Crystal  Space group  System  Method  Remark  Result
Ca2Bi  I4/mmm, tetragonal  at 300 K  r2SCAN+rVV10  -  a-axis lattice thermal conductivity 3.1 W/mK; κph ∥ b 3.1 W/mK; lattice thermal conductivity along the c axis 2.6 W/mK
CsCaHfF7  Cmcm, orthorhombic  -  r2SCAN  has imaginary modes  most negative phonon frequency -11 cm-1; high-frequency edge of the phonon DOS 580 cm-1; highest LO phonon frequency at Γ 578 cm-1